First-principles data

| crystal | space group | system | functional | remark | result |
|---|---|---|---|---|---|
| Mn2WO6 | P312 | - | r²SCAN+rVV10 | - | ΔE_f -2.21 eV atom⁻¹ |
| F11 P1 Pb2 Sr1 | No. 1 | - | r²SCAN+rVV10 | - | ΔE_f -3.02 eV atom⁻¹ |
| V3Ge | Pm-3n | on the lattice of V3Sn | LDA | - | average DOS within approximately ±0.2 eV of the Fermi level 1.527 states/eV per atom |
| Hf1 N4 Nb2 W1 | No. 187 | - | PET-MAD-S 1.6 (machine-learned potential) | - | bulk elastic modulus 265 GPa |
| WS2, doped with 10^20.35 cm⁻³ Ta, grown at 700 °C with anion share 0.1 | - | - | VASP (PBEsol) | - | log₁₀ of the hole density in cm⁻³ 20.35; acceptor transition level relative to the VBM 0.110 eV; supersaturation of the dopant -0.233 eV |
| PbZnO2 | P4/nmm | neutral Zn vacancy, 32-atom cell | TPSS | doubtful: the moment doesn't fit the electron count, so bands are partly filled on this k-mesh | total spin magnetic moment of the cell 1.369 μ_B; highest spin moment of any atom 0.138 μ_B |
| Ta2W2O11 | R-3m | - | PBE | - | net spin moment 0.00 μB/atom |
| Al2 In1 N3 | No. 156 | - | PBE | - | atomic volume 12.4 Å³ per atom |
| Ti₂AlN MAX phase | - | - | linear response in PBEsol | - | electron-phonon interaction constant λ 0.27 |
| NaGeH₃ (germylsodium) | No. 160 | - | r2SCAN | - | ΔE_f -0.06 eV atom⁻¹ |
| Ac1 B1 In2 Ru2 | No. 63 | - | r2SCAN | - | calculated electronic band gap 0.00 eV |
| Bi1 Ca1 Cs1 | No. 129 | - | r2SCAN | - | mass density 4.63 g cm⁻³; decomposition energy (negative if stable) -128 meV/atom; energy of cohesion 2.61 eV atom⁻¹ |
| As6 Cs3 In2 K9 | No. 6 | - | PET-OMat-S (machine-learned potential) | - | bulk elastic modulus 12 GPa |
| Ca1 Pd1 Sr1 | No. 62 | - | PBE | - | mass density 4.28 g cm⁻³; decomposition energy (negative if stable) 4 meV/atom; energy of cohesion 2.93 eV atom⁻¹; density of states at the Fermi energy 0.43 per eV per atom |
| Cu1 Li1 Lu2 Te4 | No. 11 | - | r²SCAN+rVV10 | - | hole effective mass in the heaviest direction 1.40 m₀; energy separation to the next band at the valence band maximum 0.05 eV; minimum interband spacing to the next-higher band over near-edge electron states 0.00 eV; minimum VB1–VB2 splitting over states near the VBM 0.01 eV; electron DOS effective mass m*_DOS (limited) 1.51 m₀ |
| I4 Tl1 V1 | No. 88 | - | r²SCAN+U+rVV10 | - | mass density 5.16 g cm⁻³; decomposition energy (negative if stable) 104 meV/atom |